crystal & symmetry & theory & result \\
\hline
RbLiNb$_2$Se$_6$ & No. 155 & PET-MAD-S 1.6 (machine-learned potential) & volume of the unit cell (hexagonal axes) 746.3 Å³; number of formula units Z 3 \\
BaCdNH & No. 186 & r2SCAN & unit cell volume (Z = 2) 151.5 Å³ \\
Cu$_2$ZnSnS$_4$ (CZTS) & No. 112 & r2SCAN & conventional cell volume (Z = 2) 317.1 Å³ \\
Li2GeO3 & C2/m & r2SCANh & cell volume V 198.7 Å³; number of formula units Z 4; volume per atom 8.280 Å³ \\
SnWO5 & Amm2 & PBEsol & unit cell volume 196.6 Å³; number of atoms in the cell 14; volume per atom 14.04 Å³ \\
KSbSeTe & No. 160 & HSE06 & volume of the conventional unit cell (hexagonal axes, Z = 3) 387.4 Å³; volume per atom 32.28 Å³ \\
WTiSi$_2$ & No. 44 & r2SCAN & unit-cell volume (8 atoms) 116.9 Å³ \\
Rb$_2$N$_3$I & No. 127 & HSE06 & volume of the unit cell 328.4 Å³; number of atoms in the cell 12 \\